## KNaAu2S2 (Amm2, No. 38)
r²SCAN results
formation energy: -0.8 eV per atom